Calculated properties

Task: estimate the HISS result for KUF6 (potassium uranium fluoride) [R-3].
Answer: calculated band gap E_g 6.1 eV

Q: What does HSE give for Pu3I7Cl [P3m1]?
A: The calculated band gap E_g is 0.2 eV.

Task: estimate the r²SCAN-L result for Ge3TeSe8 [R-3m].
Answer: calculated band gap E_g 0.0 eV

Q: What does r²SCAN give for La2HgO2S2 [P42/nmc]?
A: The calculated band gap E_g is 2.0 eV.

Task: estimate the DFT-LDA result for Ba3SnTe4 (barium tin telluride) [Pm-3m].
Answer: calculated band gap E_g 0.9 eV

Task: estimate the HSE result for Sr4Ca4Mn7FeO24 [Cm].
Answer: calculated band gap E_g 0.0 eV

Task: estimate the optB88-vdW result for SnInO4 (tin indium oxide) [I-4m2].
Answer: calculated band gap E_g 0.0 eV

Task: estimate the HSE result for K2HfSnS4 (potassium hafnium tin sulfide) [P2/m].
Answer: calculated band gap E_g 0.6 eV

Q: What does HSE give for CrZr7O16 (chromium zirconium oxide) [P1]?
A: The calculated band gap E_g is 2.8 eV.

Q: What does r²SCAN+rVV10 give for In(SeO3)Cl [Pbca]?
A: The calculated band gap E_g is 4.1 eV.

Task: estimate the HSE result for xonotlite (Ca6Si6O17(OH)2) [P-1].
Answer: calculated band gap E_g 6.2 eV

Task: estimate the HSE result for Rb2(SH)Br [P21/m].
Answer: calculated band gap E_g 4.5 eV

Task: estimate the HSE result for Ca2PbGeCl8 [P2/m].
Answer: calculated band gap E_g 4.1 eV

Task: estimate the DD-RSH-CAM result for ordered Cs1.5Rb0.5N3Br [P4].
Answer: calculated band gap E_g 7.2 eV

Q: What does HSE give for pseudobrookite-type CoTi2O5?
A: The calculated band gap E_g is 3.2 eV.

Task: estimate the AM05 result for the Ti-Os compound Ti3Os [Immm].
Answer: calculated band gap E_g 0.0 eV

Task: estimate the HSE result for MgCd5S2Te4 [P3m1] (at 1.5 GPa).
Answer: calculated band gap E_g 1.1 eV

Experimentally, Ag2CO3 (monoclinic, P21/m) at ambient pressure has a band gap of 2.5 eV.
Q: What does HSE give for Ag2CO3 [P21/m] (at 2.5 GPa)?
A: The calculated band gap E_g is 2.0 eV.

Q: What does HSE12s give for TaVGe [P-62m]?
A: The calculated band gap E_g is 0.0 eV.

Q: What does r²SCAN+rVV10 give for the Mg-In-Bi compound Mg2In4Bi3 [P-1]?
A: The calculated band gap E_g is 0.0 eV.

Task: estimate the HSE result for YTiSbO6 [P312].
Answer: calculated band gap E_g 4.6 eV

Q: What does HSE give for K3SrCd2Cl9 (potassium strontium cadmium chloride) [P-3m1]?
A: The calculated band gap E_g is 4.6 eV.

Q: What does r²SCAN+rVV10 give for ordered Rb0.5Na0.5MgAs [P4mm]?
A: The calculated band gap E_g is 1.3 eV.

Q: What does r²SCAN give for Ca3HgO4 (calcium mercury oxide) [Pmmn]?
A: The calculated band gap E_g is 1.0 eV.